Task: estimate the GFN1-xTB (tight binding) result for brookite TiO2 (space group Pbca) (under +2.25% shear between [100] and [001]).
Answer: strain energy 1.022 meV per atom and τ_shear 1.507 GPa

Q: What does r2SCAN give for Sc3MgPt2 (space group Pmc2_1)?
A: The incompressibility is 92 GPa.

Q: What does r2SCAN give for La2Ga3Al2 (space group Cmcm)?
A: The average Bader volume of La is 23.8 Å3, the average Bader volume of Ga is 25.2 Å3 and the average Bader volume of Al is 17.6 Å3.

Task: estimate the r2SCAN result for scheelite GdVO4.
Answer: stiffness matrix element C11 243 GPa, stiffness matrix element C12 125 GPa, stiffness matrix element C13 104 GPa, stiffness matrix element C33 214 GPa, stiffness matrix element C44 59.4 GPa and stiffness matrix element C66 75.6 GPa

Q: What does r2SCAN + spin-orbit coupling give for Sc4GeTe4 (space group C2/m) (remark: The undoped crystal's own electrons and holes change the coefficient by 10 μV/K or more up to 10²⁰ per cm³ at 300 K, up to 10²⁰ at 600 K and up to 10²⁰ at 900 K, and the second set's often at heavier doping and lower temperature too. Those values, of which some even have their sign reversed, hang on the overlap, and on giving electrons and holes the same relaxation time. r2SCAN can close a real gap. HSE06 gives these bands no gap)?
A: The 300 K thermoelectric power (TEP) without doping is -21 μV K⁻¹, the 600 K thermoelectric power (TEP) without doping is -31 μV K⁻¹ and the 900 K thermoelectric power (TEP) without doping is -34 μV K⁻¹.

Task: estimate the r2SCAN result for Eu2Ta2O7 (space group Cmcm).
Answer: magnetization 1.06 T and Fermi-level spin polarization 72 %

Task: estimate the r2SCAN result for Ba3Rh2O9 (space group R-3c).
Answer: largest sphere-integrated spin magnetic moment 1.03 μB and energy change from the most favourable altermagnetic order to the most favourable competing order -45 meV per magnetic atom

Task: estimate the r2SCAN+rVV10 result for P6222 TaGe2(10-10) on P-4m2 AlGaAs2(100) [zincblende (110)] (remark: this method failed a lab check: work of separation).
Answer: interfacial work of separation 1.48 J m⁻²

Task: estimate the r2SCAN+rVV10 result for Cs2SiF6 (space group Fm-3m).
Answer: average electron effective mass 0.53 mₑ

Q: What does HSE06 give for DyErY2N4 (space group P2/m) (remark: 4f levels left out)?
A: The calculated minimum direct band gap is 1.00 eV.

Task: estimate the optB88-vdW result for Ti2ZrMoC4 (space group C2/m) (remark: doubtful: it includes the strain energy of another functional's geometry).
Answer: E_f -0.7 eV atom⁻¹

Task: estimate the r2SCAN result for Pt7Ge2B2 (space group Cmmm).
Answer: imaginary part of the interband dielectric function at 0.5 eV 44, imaginary part of the interband dielectric function at 0.75 eV 38, imaginary part of the interband dielectric function at 1 eV 38, imaginary part of the interband dielectric function at 1.25 eV 38, imaginary part of the interband dielectric function at 1.5 eV 30 and imaginary part of the interband dielectric function at 2 eV 25

Task: estimate the r2SCAN result for LiNiNp2S5 (space group Cmc2_1).
Answer: DOS at the Fermi level (SOC included) 0.47 per eV per atom

Task: estimate the HSE06 result for Tl2PtF5 (space group Immm).
Answer: magnitude of the largest Pt magnetic moment within atomic spheres 0.46 μB

Task: estimate the TASK result for Ba2AuP (space group Fm-3m) (+1.5% biaxial strain in the (111) plane).
Answer: calculated Eg 1.5 eV

Task: estimate the PBEsol+DMFT at 600 K with a fixed double counting, paramagnetic result for NiPtSn2 (space group P-3m1).
Answer: paramagnetic DMFT band gap 0.0 eV, DMFT mass enhancement 1.11, Sommerfeld constant per formula unit calculated within DMFT 4.5 mJ/(mol K²), maximum DMFT instantaneous local moment √⟨m_z²⟩ 0.97 μB and DMFT long-time local moment along one axis in the paramagnetic state, maximum over sites 0.05 μB

Q: What does r2SCAN+rVV10 and r2SCAN give for InTeSe (space group P2_1/c)?
A: The Fröhlich α (holes) is 0.813, the polaronic binding energy of a hole is 12 meV and the effective longitudinal optical phonon frequency is 14 meV.

Q: What does r2SCAN + spin-orbit coupling give for free carriers (electrons) in Sr9Cu2Zn4O14 (space group C2/m)?
A: The (PF/τ)_max (300 K) is 4.1 ×10¹⁰ W/(m K² s), the (PF/τ)_max (600 K) is 9.0 ×10¹⁰ W/(m K² s) and the (PF/τ)_max (900 K) is 13 ×10¹⁰ W/(m K² s).

Task: estimate the r2SCAN result for V3Rh2 (space group I4/mmm).
Answer: σ_abs/V for a small spherical nanoparticle in water at λ = 400–700 nm 8.7 μm²/μm³ and σ_abs/V for a small spherical nanoparticle in water at λ = 700–1350 nm 3.3 μm²/μm³

Q: What does r2SCAN+rVV10 with HSE06 band edges give for S vacancy in Cs3Tb2DyS6 (space group C2/m) (site 4i at 0.23 0 0.68, in the growth that favours it most) (remark: further charges may be stable)?
A: The formation energy (EF = Eg/2) is -0.44 eV.

Q: What does r2SCAN with HSE06 band edges give for a Cu monovacancy (V_Cu) in Cu2Ga2SeS3 (space group C2)?
A: The (0/-1) thermodynamic transition level above the valence band edge is 0.07 eV and the (0/-1) thermodynamic transition level below the conduction band edge is 1.86 eV.

Q: What does HSE06 give for Sc2CoGa (space group P4/mmm)?
A: The N(E) within ~0.4 eV of EF is 0.352 states/eV per atom, the spin polarization near EF is 21.53 % and the largest local spin magnetic moment μ_spin is 1.781 μB.

Q: What does r2SCAN give for LaIrAs (space group I4_1md)?
A: The a is 4.220 Å, the length of lattice vector c is 14.93 Å, the calculated density is 10.15 g/cm^3, the mean nearest-neighbour distance is 2.710 Å, the minimum first-shell distance around As is 2.459 Å and the largest As–ligand distance in the first coordination shell is 2.468 Å.

Q: What does r2SCAN+rVV10 give for Rb5Te3 (space group I4/m)?
A: The E_hull is 0.0 meV per atom, the atomization energy per atom is 2.63 eV atom⁻¹, the calculated density is 4.03 g/cm^3 and the formation enthalpy with spin-orbit coupling is -1.171 eV atom⁻¹.

Q: What does HSE12s give for Mn5Ga2Ge (space group I-4m2) (-1% biaxial strain in the (001) plane) (remark: not the ground state)?
A: The net magnetization is 0.0 Bohr magnetons per atom.

Task: estimate the HSE06 + spin-orbit coupling result for valence-band holes in In7AlSb8 (space group F-43m).
Answer: (PF/τ)_max (300 K) 4.5 ×10¹⁰ W/(m K² s), (PF/τ)_max (600 K) 13 ×10¹⁰ W/(m K² s) and (PF/τ)_max (900 K) 25 ×10¹⁰ W/(m K² s)

Q: What does r2SCAN give for SrTiBr6 (space group R-3m)?
A: The E_f is -1.8 eV atom⁻¹.

Task: estimate the r2SCAN result for KTbP4O12 (space group P2_1).
Answer: B/G ratio 1.37, longitudinal sound velocity vL 5.53 km/s, sound velocity vT (shear mode) 3.36 km/s, vm 3.71 km/s, Debye temp. 468 K and theoretical minimum κL 1.2 W/mK

Task: estimate the r2SCAN result for V2Rh5Si (space group Pbam).
Answer: largest sphere-integrated spin magnetic moment 1.10 μB and energy change from the most favourable altermagnetic order to the most favourable competing order -68 meV per magnetic atom

Task: estimate the r2SCAN+U result for Mg2MnVO6 (space group P1).
Answer: size of the V NMR quadrupolar coupling CQ 8.29 MHz and highest nuclear quadrupole resonance frequency of vanadium 1.77 MHz

Task: estimate the r2SCAN result for Ti3Nb2Al3 (space group Immm).
Answer: unscreened plasma frequency 2.63 eV, root mean square (RMS) electron velocity on the Fermi surface 2.64 ×10⁵ m/s, interconnect figure of merit ρλ 20.2 ×10⁻¹⁶ Ω m², smallest principal plasma frequency 2.34 eV, maximum plasma frequency 2.92 eV and product of bulk resistivity and mean free path (ρ0λ) along the optimal axis 17.0 ×10⁻¹⁶ Ω m²

Q: What does r2SCAN give for Cu2GaS3 (space group Cc)?
A: The volume per atom is 18 Å³/atom.